DFT results

compound; symmetry; method; unit cell volume (72 atoms) [Å³]
B1 F7 S1; #197; r2SCAN+rVV10; 1786